| formula | space group | case | theory | result |
|---|---|---|---|---|
| MgWRu2 | Fm-3m | - | r2SCAN+DMFT at 600 K with a fixed double counting, paramagnetic | energy gap from paramagnetic DMFT 0.0 eV; DMFT mass enhancement 1.04; long-time μ_loc (DMFT) 0.00 Bohr magnetons |
| Lu4TiN5 | I4/m | double counting: following, bands: pbesol, kelvin: 600 | PBEsol+DMFT at 600 K, paramagnetic | energy gap from paramagnetic DMFT 0.0 eV; DMFT mass enhancement 1.10; DMFT electronic specific heat coefficient per formula unit 5.2 mJ/(mol K²); largest screened local moment along one axis from paramagnetic DMFT 0.13 Bohr magnetons; largest DMFT instantaneous on-site magnetic moment (z component) 1.35 Bohr magnetons |
| Nb2V2CoNi | Amm2 | - | r2SCAN+DMFT at 600 K with a fixed double counting, paramagnetic | energy gap from paramagnetic DMFT 0.0 eV; DMFT mass enhancement 1.23; DMFT electronic specific heat coefficient per formula unit 16.5 mJ/(mol K²); largest DMFT instantaneous on-site magnetic moment (z component) 1.87 Bohr magnetons; largest screened local moment along one axis from paramagnetic DMFT 0.24 Bohr magnetons |
| LuZrMnB6 | P6mm | - | PBEsol+DMFT at 600 K with a fixed double counting, paramagnetic | energy gap from paramagnetic DMFT 0.0 eV; largest DMFT instantaneous on-site magnetic moment (z component) 2.68 Bohr magnetons; largest screened local moment along one axis from paramagnetic DMFT 2.00 Bohr magnetons |
| C15 TaCo2 | Fd-3m | - | PBEsol+DMFT at 600 K with a fixed double counting, paramagnetic | energy gap from paramagnetic DMFT 0.0 eV; DMFT mass enhancement 1.39; DMFT electronic specific heat coefficient per formula unit 19.4 mJ/(mol K²); largest DMFT instantaneous on-site magnetic moment (z component) 1.50 Bohr magnetons; largest screened local moment along one axis from paramagnetic DMFT 0.28 Bohr magnetons |
| Zr3Mn2GaN | Fd-3m | double counting: fixed, bands: r2scan, kelvin: 600 | r2SCAN+DMFT at 600 K with a fixed double counting, paramagnetic | energy gap from paramagnetic DMFT 0.0 eV; long-time μ_loc (DMFT) 2.11 Bohr magnetons; instantaneous local moment from dynamical mean-field theory 2.83 Bohr magnetons |
| Sc3Co2Al9 | Immm | double counting: fixed, bands: r2scan, kelvin: 600 | r2SCAN+DMFT at 600 K with a fixed double counting, paramagnetic | energy gap from paramagnetic DMFT 0.0 eV; DMFT mass enhancement 1.16; DMFT electronic specific heat coefficient per formula unit 11.3 mJ/(mol K²); long-time μ_loc (DMFT) 0.10 Bohr magnetons; instantaneous local moment from dynamical mean-field theory 1.336 Bohr magnetons |
| NiPd3Cu2 | P-3m1 | double counting: fixed, bands: pbesol, kelvin: 600 | PBEsol+DMFT at 600 K with a fixed double counting, paramagnetic | energy gap from paramagnetic DMFT 0.0 eV; largest screened local moment along one axis from paramagnetic DMFT 0.85 Bohr magnetons; largest DMFT instantaneous on-site magnetic moment (z component) 1.07 Bohr magnetons |
| MgNi2Pd9Te2 | P4mm | - | PBEsol+DMFT at 600 K with a fixed double counting, paramagnetic | energy gap from paramagnetic DMFT 0.0 eV; largest DMFT instantaneous on-site magnetic moment (z component) 1.08 Bohr magnetons; largest screened local moment along one axis from paramagnetic DMFT 0.77 Bohr magnetons |